First-principles data

r²SCAN predicts that Ag2BeSiTe4 in I-4 has a ρ of 5.64 g/cm^3, an energy above the convex hull of competing phases of -1 meV/atom and a cohesive energy (E_coh) of 3.11 eV per atom.
r2SCAN+rVV10 gives a-Se-Te-Ge (22 at.% Te and 13 at.% Ge, balance Se) (remark: a learned potential made the glass) a mass density of 4.578 g/cm^3, an E of 13.979 GPa, a mean number of nearest neighbours of 2.303, an average distance between bonded atoms of 2.466 Å and a formation energy per atom of -0.021 eV per atom.
r2SCAN+rVV10 predicts that a-ITZO (In:Zn:Sn = 45:36:19) (remark: a learned potential made the glass) has a mass density of 6.506 g/cm^3, an E of 111 GPa, a mean cation coordination number of 5.23, an average distance between bonded atoms of 2.095 Å and a formation energy per atom of -1.72 eV per atom.
r²SCAN predicts that Mg2TiIr2 in P-3m1 has a ρ of 9.05 g/cm^3, a cohesive energy (E_coh) of 4.95 eV per atom and a N(E_F) of 0.45 per eV per atom.
r2SCAN+rVV10 predicts that KGe3As3 in Pnma has a ρ of 4.51 g/cm^3, an energy above the convex hull of competing phases of 13 meV/atom and a cohesive energy (E_coh) of 3.43 eV per atom.
a learned potential predicts that amorphous As16Sb10Te48.8Se25.2 has a mass density of 5.332 g/cm^3, a number density (ρ_N) of 30.189 atoms/nm³ and a mean number of nearest neighbours per atom of 2.484.
r2SCAN+rVV10 predicts that BaGa2Se2Te2 in Cccm has a ρ of 5.09 g/cm^3, an energy above the convex hull of competing phases of 19 meV/atom and a cohesive energy (E_coh) of 3.76 eV per atom.
LDA predicts that CuTiW in P4/nmm has a ρ of 11.75 g/cm^3, an energy above the convex hull of competing phases of -9 meV/atom and a N(E_F) of 0.53 per eV per atom.
r2SCAN+rVV10 predicts that AlHNaP in P63mc has a ρ of 1.99 g/cm^3, an energy above the convex hull of competing phases of -66 meV/atom and a cohesive energy (E_coh) of 3.27 eV per atom.
r2SCAN+rVV10 gives Fe5GdSi3 in P4/mmm a ρ of 7.05 g/cm^3, an energy above the convex hull of competing phases of 34 meV/atom, a cohesive energy (E_coh) of 5.20 eV per atom and a N(E_F) of 0.60 per eV per atom.
r²SCAN gives Mg3Pd5Cu in I4mm a ρ of 8.26 g/cm^3, an energy above the convex hull of competing phases of 31 meV/atom, a cohesive energy (E_coh) of 3.82 eV per atom and a N(E_F) of 0.26 per eV per atom.
HSE06 predicts that YPaC2 in R-3m has a ρ of 8.67 g/cm^3 and an energy above the convex hull of competing phases of -42 meV/atom.